First-principles data

Task: estimate the r2SCAN result for GaCu5Si (#63).
Answer: interband ε2 (3 eV) 13 and interband ε2 (5 eV) 6.4